Computed values

HSE06 hybrid DFT gives the Ta_Hf–Sr_Hf center in ferroelectric orthorhombic HfO2 (remark: some electrons of Sr_Hf–Ta_Hf(-5) may be the host's own; Sr_Hf–Ta_Hf(-5) may not be converged; some electrons of Sr_Hf–Ta_Hf(-6) may be the host's own; Sr_Hf–Ta_Hf(-6) may not be converged) a (5-/6-) level relative to the valence band maximum of 5.92 eV and a (5-/6-) level's depth below the conduction band minimum of 0.17 eV.

DFT (PBEsol) gives Nb2TiC3 (space group C2/m, #12) a ΔH_f of -0.76 eV/atom.

DFT (PBEsol) predicts that ZnAlAsTe (space group R3m, #160) has a bulk modulus B_0 of 60 GPa.

r2SCAN+D3(BJ) gives a sheet of Ti3VTe8 (space group R-3m) (1 layer) an energy of cleavage of 0.39 J m⁻².

vdW-DF-cx gives orthorhombic PbCl2 a ΔH_f of -1.31 eV/atom. In the lab, it shows a formation enthalpy of -85.9 kcal/mol (single crystal, 298 K, emf).

r2SCAN meta-GGA gives Ca2Zr7O16 (space group R-3, #148) an average self-force constant of Ca of 95 N/m, an average self-force constant of Zr of 356 N/m and an average self-force constant of O of 204 N/m.

r2SCAN meta-GGA gives CuAg3Zn4 (space group P4/mmm, #123) an unscreened free-carrier plasma energy ħω_p of 8.97 eV, a minimum Drude plasma frequency over polarization directions of 8.51 eV, a lowest plasmon frequency of 10.63 eV, a localised surface plasmon Q factor (−ε_1/ε_2) for 633 nm light of 2.0, a percentage of solar radiation absorbed by an opaque slab of 18 % and a visible light transmittance of a 10 nm film of 39 %.

HSE06 hybrid DFT gives BaP2 (space group P21/c, #14) a calculated E_gap of 1.15 eV.

r2SCAN meta-GGA gives the (010) surface of SmCuS2 (space group P21/c) (ending in Sm over S) a surface formation energy of 0.95 J m⁻².

r2SCAN meta-GGA predicts that Ba3Ga2Si3 (space group Cmcm, #63) has an interband ε_2 averaged over 800–2500 nm of 21.

DFT-LDA gives the (010) surface of Ca2Ga3Al (space group Cm) (9.0 Å film) a mean density of states in a window of roughly ±0.2 eV centred on E_F of 0.535 states/eV per atom.

r2SCAN meta-GGA gives Pd6InSb (space group P4/mmm) an absolute value of eQV_zz/h at the antimony nucleus of 2.66 MHz and a highest zero-field quadrupole resonance frequency of the Sb nuclei of 0.799 MHz.

PBEsol on HSE06 bands predicts that holes in pyrite-type SnO2 (space group Pa-3) (remark: At their thermal speed the carriers would travel less than 0.5 nm between collisions, so transport in bands, which the calculation assumes, doesn't hold) has a maximum phonon energy of 85 meV.

r2SCAN+U predicts that RbNi(CO3)2 (space group C2/c, #15) has a mean atomic volume of 12.6 Å^3/atom.

r2SCAN meta-GGA gives CdGe2O5 (space group P-1, #2) (at 600 K) a lattice thermal conductivity along the a axis of 2.3 W/m·K, a b-axis lattice thermal conductivity of 2.1 W/m·K and a phonon thermal conductivity parallel to c of 2.2 W/m·K.

r2SCAN meta-GGA gives ZrSn2 (space group P6222, #180) a PDOS(E_F) of zirconium 4d orbitals per eV per atom of Zr of 0.83, a PDOS(E_F) of tin 5s orbitals per eV per atom of Sn of 0.027 and a PDOS(E_F) of tin 5p orbitals per eV per atom of Sn of 0.18.